Formula & Symmetry & System & Method & Remark & Result \\
\hline
Ca6S5Se & C2/m & -3% uniaxial deformation along [100], cell otherwise fixed & DFT (r2SCAN) & - & energy relative to the unstrained cell 7.834 meV/atom; uniaxial stress, positive in tension -3.652 GPa \\
Au2AgIn2Sn & P-4m2 & -0.75% biaxial strain in the (001) plane & r2SCAN+SOC & doubtful & energy relative to the unstrained cell 0.264 meV/atom \\